Calculations on monoclinic Ba2Te7O16 (space group C2, no. 5) with PBE0 yield a calculated minimum direct band gap of 4.86 eV, a calculated band gap in the presence of spin-orbit coupling of 4.70 eV, a mass per unit volume of 5.09 g/cm³ and an energy above the convex hull of competing phases of 48 meV/atom.